PBEsol predicts that Li2PbGeS3Se (Cm, monoclinic) (biaxial ε∥ = +2%, (010) plane) has a wavenumber of the lowest-lying optical phonon at the Brillouin zone centre (negative if imaginary) of 23.59 cm-1, an ε∞ (isotropic average) of 8.190 and a mean long-wavelength refractive index of 2.862.
LDA predicts that La3Te4 (I-43d, cubic) (+2% [110] uniaxial strain) (remark: doubtful: the result may owe much to the strain of another method's geometry) has a density of states N(E) averaged over approximately EF ± 0.4 eV of 0.829 states/eV per atom.
r²SCAN predicts that CaMnTiN3 (Cc) has a maximum local moment m_max of 3.09 μB, a saturation magnetization of 0.58 T, an abs(P(EF)) of 100 % and an energy of the lowest non-ferromagnetic order relative to the ferromagnetic state of 8 meV per magnetic atom.
optB88-vdW gives the (100) surface plane of CoSb2-type RhP2 (slab thickness = 5.3 Å) (remark: doubtful: it includes the strain energy of another functional's geometry) a surface formation energy of 1.33 J m-2.
r2SCAN+rVV10 gives amorphous Ge38Ga30Te32 (remark: a learned potential made the glass) a ρ of 5.40 g/cm³.
r²SCAN gives Ti4Pd4Zn (I4/mmm, tetragonal) a titanium 3d occupation number per atom of 2.9, a centroid of the occupied Ti 3d PDOS (EF = 0) of -1.71 eV, a palladium 4d occupation number per atom of 9.3, a centroid of the occupied Pd 4d PDOS (EF = 0) of -3.74 eV, a zinc 3d occupation number per atom of 10 and a centroid of the occupied Zn 3d PDOS (EF = 0) of -7.58 eV.
r²SCAN gives RuGe4P4 (P1, triclinic) (remark: signs depend on the cell's orientation) a piezoelectric stress constant (e31) of 0.00 C/m2, a piezoelectric stress constant (e32) of -0.01 C/m2, a piezoelectric stress constant (e33) of 0.11 C/m2, a piezoelectric stress constant (e34) of 0.04 C/m2, a piezoelectric stress constant (e35) of -0.09 C/m2 and a piezoelectric stress constant (e36) of 0.06 C/m2.
HSE06 predicts that RbReH2Cl8 (P-1) has a calculated Eg of 0.96 eV.
r2SCAN with HSE06 band edges gives Cr on Cu's site in 2H-CuAlO2 (P63/mmc) a 300 K emission peak width (FWHM) for capture of a CBM electron by the +1 charge state of 0.37 eV.
r²SCAN gives RuSb (Pnma, orthorhombic) a bulk modulus of 158 GPa.
r²SCAN gives layered perovskite Sr2MoO4 (I4/mmm) a bulk modulus of 145 GPa.
r²SCAN gives the (101) surface of HoNi2Ge2 (I4/mmm) (ending in Ni over Ge) a work function φ of 4.84 eV.
r2SCAN+rVV10 gives the Mo2GaC(0001) [P63/mmc]/AcH2(111) [Fm-3m] interface an interfacial work of separation of 2.58 J m-2, a minimum interfacial distance of 1.83 angstrom and a Φ(film) − Φ(substrate) of 2.33 eV.
r²SCAN gives Ba3Al (Cmcm, orthorhombic) a volume per atom of 51.2 Å³/atom.
r²SCAN gives AlAs3O9 (Cc) an E_above_hull of 29 meV atom⁻¹, an atomization energy per atom of 4.53 eV per atom and a mass density of 3.88 g/cm³.
M11 predicts that ordered ZnS0.5Se0.25Te0.25 (Cm, monoclinic) has a calculated minimum vertical band gap of 6.926 eV.
HSE06 gives interstitial lithium (Li_i) in Mo2O4(P2O7) (Pnma, orthorhombic) (remark: further charges may be stable) a (+/0) thermodynamic transition level above the valence band edge of 3.54 eV and a (+/0) thermodynamic transition level below the conduction band edge of 0.68 eV.
r²SCAN predicts that Cs2TeO4 (I-42m, tetragonal) has a volume per atom of 33.7 Å³/atom.
r²SCAN gives Ba2AuIn3 (Cm) a ħω_p of 2.80 eV, a root mean square (RMS) electron velocity on the Fermi surface of 3.77 ×10⁵ m/s, a ρ0 × λ of 28.2 ×10⁻¹⁶ Ω m², a lowest Drude plasma frequency of 2.25 eV, a max. plasma freq. of 3.38 eV and a ρ × λ (best axis) of 20.3 ×10⁻¹⁶ Ω m².
r²SCAN gives dilute oxygen at the nitrogen position (ON) in delta-TaN (Fm-3m, cubic) a ΔH_soln (at solute saturation) of 0.68 eV and a ΔV of 3.6 Å³ per solute atom.
HSE06 predicts that PbMgF4 (Cmc21, orthorhombic) has a calculated smallest valence-to-conduction band separation at the same k-point of 6.47 eV, a calculated Eg (with SOC) of 5.91 eV and a calculated SOC-corrected minimum direct gap of 6.02 eV.
r²SCAN predicts that α-Be3N2 has an averaged Be self-IFC of 236 N/m and an averaged N self-IFC of 358 N/m.
r²SCAN gives Y3Sn4 (Cmcm, orthorhombic) an E_form of -0.75 eV per atom.
r²SCAN gives ScAg3Au (Cm, monoclinic) a scandium 3d occupation number per atom of 1.9, a centroid of the occupied Sc 3d PDOS (EF = 0) of -2.31 eV, a silver 4d occupation number per atom of 9.8, a centroid of the occupied Ag 4d PDOS (EF = 0) of -5.05 eV, a gold 5d occupation number per atom of 9.7 and a centroid of the occupied Au 5d PDOS (EF = 0) of -4.80 eV.
r2SCAN+rVV10 gives C6H11BrN2O (P-1, triclinic) a C11 of 19.3 GPa, a C12 of 8.4 GPa, a C13 of 7.0 GPa, a C22 of 28.5 GPa, a C23 of 11.7 GPa and a C33 of 25.6 GPa.
r²SCAN predicts that CsRb3P2O7 (C2/m, monoclinic) has a volume per atom of 18.3 Å³/atom.
r2SCAN+U predicts that CuCoF3 (Pmma) has a maximum local moment m_max of 2.59 μB, a saturation magnetization of 0.00 T and an energy of the lowest non-ferromagnetic order relative to the ferromagnetic state of -20 meV per magnetic atom.
HSE06+SOC gives the GaAs–In0.25Ga0.75As heterointerface, pseudomorphic on In0.25Ga0.75As(001) a CBO (second layer relative to the first layer) of -0.206 eV, a VBO (first layer relative to the second layer) of 0.0618 eV, a calculated energy gap of the first layer of 1.03 eV and a calculated energy gap of the second layer of 0.883 eV.
r²SCAN gives ZnIn2PbP4 (I-42m, tetragonal) a mass density of 5.24 g/cm³, a formation energy with respect to competing phases of 89 meV atom⁻¹ and an atomization energy per atom of 3.05 eV per atom.
r2SCAN+rVV10 with dielectric-dependent hybrid r2SCAN band edges predicts that the MgSiAs2(110) [I-42d]/AgAlS2(110) [I-42d] heterointerface, lattice match 2 (remark: this method missed its lab check) has a VBO (film relative to the substrate) of 1.51 eV and a CBO (film relative to the substrate) of -0.32 eV.
r²SCAN gives Y5RhIr4 (P4/mmm, tetragonal) a density of states at the Fermi energy of 0.26 per eV per atom.
r2SCAN shifted to the HSE06 gap+SOC predicts that Tl2UO2S2 (C2/m, monoclinic) has a calculated excess of the optical onset over the energy gap of 0.51 eV, a threshold energy for direct absorption of 10 per micrometer of 2.45 eV, an absorption coefficient at 589 nm from direct transitions of 1.7 per μm and an ideal solar conversion efficiency of a 0.5 micron thick PV cell without phonon-assisted absorption of 15.3 %.